First-principles data

* Sc₄AgZnGa₂ (space group R-3m), neutral point defect V_Sc (8-fold site), 32-atom cell, from the pure elements: PBEsol defect formation enthalpy ΔH_f 2.06 eV
* V₇Ru (space group Im-3m), neutral point defect Vac_Ru, 32-atom cell, Ru-rich: r2SCAN-L (remark: doubtful: it includes the strain energy of another functional's geometry) defect formation enthalpy ΔH_f 4.21 eV
* MgHfAl2 (space group P4/mmm), neutral Al vacancy, 32-atom cell, from the pure elements: r2SCAN (remark: doubtful) defect formation enthalpy ΔH_f 1.98 eV
* Ti₅In₂Sb (space group I4/mmm), neutral point defect V_Ti (next to 4 Sb and 8 Ti), 32-atom cell, from the pure elements: PET-OMat-S (machine-learned potential) defect formation enthalpy ΔH_f 1.36 eV
* Mg₂RhSi (space group P6₃/mmc), neutral point defect V_Mg, 32-atom cell, from the pure elements: r2SCAN-L (remark: doubtful: it includes the strain energy of another functional's geometry) defect formation enthalpy ΔH_f 0.93 eV
* Sc2PdAg (space group Fm-3m), neutral Pd vacancy, 32-atom cell, from the pure elements: r2SCAN+SOC defect formation enthalpy ΔH_f 2.60 eV
* ZrPdSi (space group Pnma), neutral point defect Si_Pd, 24-atom cell, from the pure elements: BEEF-vdW defect formation enthalpy ΔH_f 1.55 eV
* CaPtGe (space group Pnma), neutral point defect V_Ca, Ca-rich: r2SCAN defect formation enthalpy ΔH_f 3.22 eV